## RuAg2O2F4 in No. 12
r2SCAN results
minimum first-shell distance around F: 1.978 Å
maximum distance from F to its first-shell neighbors: 1.978 Å